| Formula | Space group | Method | Result |
|---|---|---|---|
| Mo2Nb3Ta2 | R-3m | PBEsol with spin–orbit coupling | plasma energy (a) 6.5 eV; plasma energy (c) 6.1 eV |
| TbCrTeO6 | P-31c | r2SCAN+U | electrons per atom (filled shells, Te 5p) 1.2; band centre from the valence band top (filled shells, Te 5p) -6.14 eV; electrons per atom (filled shells, O 2p) 5.0; band centre from the valence band top (filled shells, O 2p) -3.23 eV |
| Ba2Se5Te | Cm | r2SCAN+rVV10 and r2SCAN | electron Frohlich coupling 0.747; electron polaron binding 11 meV; electron polaron mass 0.34 m_e; mean longitudinal polar phonon 14 meV |
| AsNiO6Pt2 | C2/c | r2SCAN+U | electrons per atom (filled shells, As 4p) 1.6; band centre from the Fermi level (filled shells, As 4p) -4.96 eV; electrons per atom (filled shells, O 2p) 4.9; band centre from the Fermi level (filled shells, O 2p) -4.50 eV |